Calculated properties

Compound  Space group  Functional  Young's modulus in HSE06 [GPa]  Shear modulus in HSE06 [GPa]  Bulk modulus in HSE06 [GPa]  Young's modulus over density [GPa cm³/g]
MgAs₂O₆  P3̄1m  HSE06  223  89  152  44.5